{"compound": "CaWO4", "space_group": "I41/a", "method": "r2SCAN meta-GGA", "slope of the VB edge energy vs. temperature at T = 300 K in a fixed cell [meV/K]": 0.49, "zero-point renormalization of the valence band maximum at fixed lattice parameters [meV]": 306, "electron–phonon renormalisation of the valence band maximum at 300 K with fixed lattice parameters [meV]": 386}